First-principles data

Q: What does r2SCAN+D3(BJ) give for C24H22N2O4 in P-1 (at 1.5 GPa) (remark: doubtful: two programs disagree under rVV10)?
A: The change in volume is -10.36 %.

Q: What does r2SCAN+rVV10 give for Rb3TlSb2 in Ibam?
A: The electrons per atom (filled shells, Rb 4p) is 6.0, the band centre from the valence band top (filled shells, Rb 4p) is -12.04 eV, the electrons per atom (filled shells, Tl 6s) is 1.4, the band centre from the valence band top (filled shells, Tl 6s) is -6.08 eV, the electrons per atom (filled shells, Tl 6p) is 1.9 and the electrons per atom (filled shells, Sb 5s) is 1.7.